First-principles data

Compound	Symmetry	Case	Functional	Remark	E_form [eV]
Sc2CoIn	P4/mmm	neutral In vacancy, In-rich	r2SCAN meta-GGA	-	2.00
Na2LiIrCl6	R3	neutral Cl vacancy (site 1 of 2), 40-atom cell, from the pure elements	HSE06 hybrid DFT	doubtful: it includes the strain energy of another functional's geometry	2.69
TaMnRuGa	F-43m, No. 216	neutral Mn_Ru defect, supercell size: 32 atoms, reference: pure elements	DFT (PBEsol)	-	0.41
SrCa2Pt	Pnma, No. 62	neutral O_i defect, supercell size: 32 atoms, reference: pure elements	DFT (PBEsol)	-	-5.21
LaPtIn	P-62m	neutral La vacancy, La-rich	r2SCAN meta-GGA	-	3.59
Zr5Sb3P	P6_3/mcm, No. 193	neutral Va_P defect, supercell size: 36 atoms, reference: pure elements	PET-OMAD-S (machine-learned potential)	-	2.02
Hf4BC3	Pm-3m, No. 221	neutral Va_Hf defect (next to 6 C), supercell size: 32 atoms, reference: pure elements	PET-OMat-S (machine-learned potential)	-	9.00
Ca2YAl9	R-3m, No. 166	neutral Ca_Al defect (site 2 of 3), supercell size: 48 atoms, reference: pure elements	DFT (PBEsol)	doubtful	0.94
WMoS4	Pm, No. 6	neutral Va_S defect, S-rich limit	HSE06+D3	-	3.37
Cu7Zn	Fm-3m	neutral Cu vacancy (next to 12 Cu), 32-atom cell, Cu-rich	r2SCAN+D3(BJ)-ATM	-	1.21
Cu2GeTeSe2	Imm2	neutral Se vacancy, Se-rich	r2SCAN meta-GGA	-	1.77
NbRuNiAl	I-4m2, No. 119	neutral Ru_Nb defect, supercell size: 32 atoms, reference: pure elements	r2SCAN+rVV10	-	0.86